Computed values

DFT (r2SCAN) predicts that Sr₃Ca₇Pt₄ (C2/m) has a formation energy of -0.6 eV per atom. rev-vdW-DF2 gives CaNb2In4 (I4/mmm) a formation energy of -0.1 eV per atom. PET-OMat-S (machine-learned potential) predicts that Pt₃Zn₂Sn (P3̄m1) has a formation energy of -0.4 eV per atom. DFT (r2SCAN) predicts that LiMgCoNiGe₂ (P4mm) has a formation energy of -0.3 eV per atom. hybrid DFT (HSE06) gives RbAg₂AuSe₂ (C2/m) a formation energy of -0.5 eV per atom. DFT (r2SCAN) gives Pt₇Ag₄ (Cm) a formation energy of 0.0 eV per atom. r2SCAN+rVV10 predicts that RbCu₂TaTe₄ (Ama2) has a formation energy of -0.5 eV per atom. DFT (r2SCAN) predicts that TlInF₆ (P1) has a formation energy of -2.4 eV per atom. DFT (r2SCAN) gives WRh₂Pd (Pmmn) a formation energy of -0.2 eV per atom. DFT-PBEsol gives LaAlIn₂O₆ (R3̄) a formation energy of -2.4 eV per atom. DFT (r2SCAN) gives Pr₂Fe₁₇N₃ (R3̄m) a formation energy of -0.2 eV per atom. PBE0 gives Ag₇Zr₆F₃₁ (R3̄) a formation energy of -3.1 eV per atom. DFT-PBE gives γ'-molybdenum monocarbide (P6₃/mmc) a formation energy of 0.1 eV per atom. Experiment gives MoC (phase not stated) a formation enthalpy of -8.368 kJ/mol (298 K). DFT (r2SCAN) predicts that BaMgAl₂Sn (Imm2) has a formation energy of -0.4 eV per atom. DFT (r2SCAN) gives La₂Pt₄Ge₃Bi (P4̄m2) a formation energy of -0.9 eV per atom. optB88-vdW gives gamma-silver tungsten oxide a formation energy of -1.4 eV per atom. Experimentally, Ag2WO4 (phase not stated) has a formation enthalpy of -221.2 kcal/mol, or -1.37 eV/atom (298 K). hybrid DFT (HSE06) gives Al₃BP₃Sb (Amm2) (remark: doubtful: it includes the strain energy of another functional's geometry) a formation energy of -0.4 eV per atom. r2SCAN+rVV10 gives MnSb₂S₄ (R3̄m) a formation energy of -0.5 eV per atom. DFT (r2SCAN) predicts that Y₂Ni₂SiC (Immm) has a formation energy of -0.6 eV per atom. DFT (r2SCAN) predicts that Ta₂Nb₃In (P4/mmm) has a formation energy of 0.0 eV per atom. DFT (r2SCAN) predicts that Li3Al4O7(OH) (P1) (no spin) has a formation energy of -2.8 eV per atom. r2SCAN+rVV10 predicts that C2O3F6 (P-1) has a formation energy of -1.4 eV per atom. DFT (r2SCAN) gives HfZr₇ (Immm) a formation energy of 0.0 eV per atom. r2SCAN+rVV10 gives Ba₅Cd₂Sb₄O₂ (C2/m) a formation energy of -1.6 eV per atom.